NbV4Rh (F-43m, no. 216) by DFT-HSE06 -> unit cell volume 336.5 Å³, number of formula units Z 4